First-principles data

Compound  Space group  Theory  Remark  Magnetic moment per formula unit [μB]
Co$_6$NiAs$_4$  No. 187  r²SCAN  -  2.33
Ti$_6$FeSn$_2$  No. 189  r²SCAN  -  0.27
TbPt2Sn  P63/mmc  r²SCAN  4f moments left out  0.00
Rh$_4$Zr$_3$Te$_4$  No. 121  r²SCAN  -  0.00
Na$_3$CuF$_6$  No. 148  r2SCAN+U  the magnetic order is undecided  1.0
FeRu  Pm-3m  revPBE  other calculations of this phase find no net moment  3.46
SrVAs$_2$  No. 14  WC  another spin order may be lower  1.0
Yb$_2$YTaO$_7$  No. 63  r²SCAN  -  0.00
FePt$_3$Ni$_2$  No. 10  GGA-PBEsol  another spin order may be lower  5.18
Rb$_3$Cr$_5$O$_9$  No. 157  PBE+U  another spin order may be lower  14.99
Pt$_3$Sn$_2$  No. 62  r²SCAN  -  0.00
HfZr$_2$N$_4$  No. 63  r2SCAN+rVV10  -  0.00